Simulation summary

We ran hybrid DFT (HSE06) on beta-elemental tin (I41/amd) and found that its calculated band gap is 0.00 eV. When it is measured, the band gap is 0 eV (a metal, no gap).
We ran hybrid DFT (HSE06) on AmLaO4 (R-3m) and found that its calculated gap of one spin is 5.63 eV.